At the RPBE level, the (0001) surface of tantalum indium carbide Ta₆In₃C₄ [R3m] shows an E_ads of CO (RPBE) of -0.01 eV.